First-principles data

With r2SCAN+rVV10, we obtain for Ba₄RhAuZn₂ in P6̄m2 a formation energy from the elements of -0.38 eV atom⁻¹.

Calculations on PGO (Pb₅Ge₃O₁₁) in P3 with optB88-vdW yield a formation energy from the elements of -1.58 eV atom⁻¹.

With r2SCAN+rVV10+SOC, we obtain for SrAg₂Sn₂ in P4/nmm a formation energy from the elements of -0.37 eV atom⁻¹.

With DFT (r2SCAN), we obtain for AgGa2PSe2 in I-4m2 a formation energy from the elements of -0.51 eV atom⁻¹.

With revTPSS, we obtain for LaZn₄Pd in F4̄3m a formation energy from the elements of -0.31 eV atom⁻¹.

Calculations on Ca2Bi2O7 in P-1 with DFT (PBEsol) yield a formation energy from the elements of -1.63 eV atom⁻¹.

With DFT (r2SCAN), we obtain for L12 Ag₃In a formation energy from the elements of -0.04 eV atom⁻¹.

With DFT (r2SCAN), we obtain for Ru₂InSi in P4/mmm a formation energy from the elements of -0.35 eV atom⁻¹.

Calculations on LaYFe₂Ge₂Si₄ in Amm2 with DFT (PBEsol) yield a formation energy from the elements of -0.66 eV atom⁻¹.

Calculations on gamma-barium metaphosphate with DFT (r2SCAN) yield a formation energy from the elements of -2.74 eV atom⁻¹.

With vdW-DF3-opt1, we obtain for ordered Ga₀.₂Al₀.₈As₀.₂Sb₀.₈ in R3m (remark: doubtful: it includes the strain energy of another functional's geometry) a formation energy from the elements of -0.20 eV atom⁻¹.

Calculations on SrGaPO in P6₃mc with DFT (r2SCAN) yield a formation energy from the elements of -1.81 eV atom⁻¹.

With DFT-LDA, we obtain for CuNi₂Co₃ in P4/mmm (remark: doubtful: it includes the strain energy of another functional's geometry) a formation energy from the elements of 0.10 eV atom⁻¹.

Calculations on fluorite terbium(IV) oxide in Fm3̄m (4f electrons in the valence) with PBEsol+U yield a formation energy from the elements of -2.79 eV atom⁻¹. Measurements on it find a formation enthalpy of -971.5 kJ/mol (298 K).

Calculations on Ti₂FePdBi₂ in I4̄2d with DFT (r2SCAN) yield a formation energy from the elements of -0.25 eV atom⁻¹.

With DFT (PBEsol), we obtain for Pd₂NiIn in Fm3̄m a formation energy from the elements of -0.29 eV atom⁻¹.